Bi<sub>3</sub>Sn<sub>3</sub>Ca<sub>2</sub> (P-62m, No. 189) | r2SCAN+rVV10 | D(E<sub>F</sub>) with spin-orbit interaction 0.42 per eV per atom
Pt<sub>6</sub>CoFe (P4/mmm, No. 123) | DFT (r2SCAN) | highest spin moment in any atom-centred sphere 3.57 Bohr magnetons
ScZr2P2 (P4/mbm) | DFT (r2SCAN) | CIELAB lightness 74 | CIE 1976 a* coordinate -3 | b* 5 | C* (CIELAB color) 6
Ga<sub>2</sub>Pd<sub>2</sub>YBa (P-3m1, No. 164) | DFT (r2SCAN) | a 4.519 Å | c lattice constant 7.969 Å | crystallographic density D<sub>x</sub> 6.816 g/cm3 | mean distance to the closest neighbouring atom 2.836 Å
PtNbGe(11-20) surface (P-6m2, No. 187), 6.5 Å film | DFT-PBEsol | work function 4.64 eV
Ba<sub>8</sub>O<sub>7</sub> (R-3m, No. 166) | optB86b-vdW | cell volume per atom 23.1 Å³/atom
MnVP (Pnma, No. 62) | DFT (r2SCAN) | minimum manganese–phosphorus bond distance d<sub>min</sub> 2.27 Å | minimum vanadium–phosphorus bond distance d<sub>min</sub> 2.44 Å
ordered Hf<sub>1.5</sub>Ti<sub>0.5</sub>Sb (Immm, No. 71) | DFT (r2SCAN) | hafnium 5d occupation number per atom 3.3 | Hf 5d-band center vs. E<sub>F</sub> (occupied states) -2.20 eV | titanium 3d occupation number per atom 3.0 | Ti 3d-band center vs. E<sub>F</sub> (occupied states) -1.56 eV | antimony 5s occupation number per atom 1.4 | Sb 5s-band center vs. E<sub>F</sub> (occupied states) -10.80 eV
TaNi<sub>2</sub>(110) [I4/mmm]/Bi<sub>3</sub>Se<sub>4</sub>(0001) [R-3m] stack | r2SCAN+rVV10 | work of interfacial separation 1.72 J m⁻² | shortest nearest-neighbour distance across the interface 2.42 Å | work function difference (TaNi<sub>2</sub> minus Bi<sub>3</sub>Se<sub>4</sub>) 0.12 eV
KCdAcBr6 (P-31c) | r2SCAN+rVV10 | EFG V<sub>zz</sub> (Ac) 8.13 ×10²¹ V/m² | asymmetry parameter of the electric field gradient at Ac 0.00 | EFG V<sub>zz</sub> (Br) 11.9 ×10²¹ V/m² | asymmetry parameter of the electric field gradient at Br 0.89 | Br quadrupolar coupling magnitude 88.9 MHz | highest Br NQR frequency 50.0 MHz
Rb<sub>5</sub>SbO<sub>4</sub>F<sub>2</sub> (Amm2, No. 38) | hybrid DFT (HSE06) | calculated bandgap 4.62 eV
Bi<sub>3</sub>AgBa (Pmn2<sub>1</sub>, No. 31) | r2SCAN+rVV10 | unscreened plasma frequency 2.93 eV | Fermi-surface rms average of v<sub>F</sub> 4.96 ×10⁵ m/s | ρ<sub>0λ</sub> product 30.8 ×10⁻¹⁶ Ω m² | minimum plasma frequency 2.71 eV | largest principal plasma frequency 3.19 eV | product of resistivity and electron mean free path along the most favourable axis 25.5 ×10⁻¹⁶ Ω m²
AmMnOTe<sub>2</sub> (C2/m, No. 12) | DFT (r2SCAN) | unscreened plasma frequency 1.86 eV | Fermi-surface rms average of v<sub>F</sub> 2.11 ×10⁵ m/s | ρ<sub>0λ</sub> product 35.5 ×10⁻¹⁶ Ω m² | minimum plasma frequency 1.45 eV | largest principal plasma frequency 2.18 eV | product of resistivity and electron mean free path along the most favourable axis 29.4 ×10⁻¹⁶ Ω m²
Pt<sub>2</sub>Ba<sub>6</sub>IBr<sub>3</sub> (C2/m, No. 12) | r2SCAN+rVV10 | average volume of barium atoms by Bader partitioning 30.6 Å^3 | average volume of platinum atoms by Bader partitioning 43.5 Å^3 | average volume of iodine atoms by Bader partitioning 48.6 Å^3 | average volume of bromine atoms by Bader partitioning 42.8 Å^3
IrZnAgF<sub>6</sub> (P-31c, No. 163) | DFT (r2SCAN) | Fröhlich polaron constant α of conduction electrons 2.98 | conduction-band polaron binding energy 102 meV | electron-polaron mass m<sub>pol</sub> 0.98 m₀ | Fröhlich coupling constant α for holes 8.88 | mean polar LO phonon energy 33 meV
Pd<sub>3</sub>Sn(100) [Pm-3m]/Ca<sub>4</sub>Sb<sub>2</sub>O(001) [I4/mmm] stack | r2SCAN+rVV10 | shortest nearest-neighbour distance across the interface 2.63 Å | interface dipole 1.73 eV
AuSeO<sub>3</sub>Cl (P-1, No. 2), O self-interstitial, in equilibrium with the phases into which the crystal would decompose | r2SCAN+rVV10 with HSE06 band edges (remark: further charges may be stable) | formation energy at the VBM for charge state +1 1.47 eV | formation energy at the VBM for charge state 0 2.01 eV
Ti<sub>2</sub>Bi<sub>2</sub>O<sub>7</sub> (C2/m, No. 12), holes | r2SCAN with spin–orbit coupling | Seebeck coefficient S at T = 600 K and doping concentration 1e+18 cm⁻³ 713 uV/K | Seebeck coefficient S at T = 600 K and doping concentration 1e+19 cm⁻³ 515 uV/K | Seebeck coefficient S at T = 600 K and doping concentration 1e+20 cm⁻³ 318 uV/K | Seebeck coefficient S at T = 600 K and doping concentration 1e+21 cm⁻³ 134 uV/K
Sn<sub>2</sub>Pd<sub>9</sub>V (P4/mmm, No. 123) | r2SCAN with spin–orbit coupling | magnetic anisotropy energy density -0.084 MJ/m³ | E<sub>MAE</sub> -0.098 meV per magnetic atom
YLaK<sub>2</sub>S<sub>4</sub> (P2/m, No. 10) | r2SCAN+rVV10 | EFG V<sub>zz</sub> (La) 6.32 ×10²¹ V/m² | asymmetry parameter of the electric field gradient at La 0.41 | La quadrupolar coupling magnitude 31.5 MHz | highest La NQR frequency 6.63 MHz | EFG V<sub>zz</sub> (Y) 2.32 ×10²¹ V/m² | asymmetry parameter of the electric field gradient at Y 0.03
V<sub>2</sub>ScO<sub>6</sub> (Cm, No. 8), at 300 K | r2SCAN+U | frequency ω at which the normalized cumulative κ<sub>L</sub> reaches 50% 81 cm^-1 | frequency ω at which the normalized cumulative κ<sub>L</sub> reaches 90% 439 cm^-1
SiAsS (P-1) | rev-vdW-DF2 | electron band mass 0.43 m₀
Zn4B6O13 (I-43m), B vacancy | r2SCAN with HSE06 band edges | transition level ε(+/0) measured from the VBM 1.83 eV | transition level ε(+/0) measured down from the CBM 3.65 eV | transition level ε(0/−) measured from the VBM 2.37 eV | transition level ε(0/−) measured down from the CBM 3.10 eV | transition level ε(2−/3−) measured from the VBM 3.83 eV | transition level ε(2−/3−) measured down from the CBM 1.65 eV
CaNiP2O7 (P-1) | r2SCAN+U | single-axis rms displacement u<sub>rms</sub> (Ca, 0 K) 0.053 Å | single-axis rms displacement u<sub>rms</sub> (Ni, 0 K) 0.041 Å | single-axis rms displacement u<sub>rms</sub> (P, 0 K) 0.039 Å | single-axis rms displacement u<sub>rms</sub> (O, 0 K) 0.057 Å